Calculated properties

LaSc3N4 (space group P-43m) by MN15 => calculated band-gap energy 4.58 eV
La4Bi2N2S (space group C2/m) by hybrid DFT (HSE06) => calculated band-gap energy 0.00 eV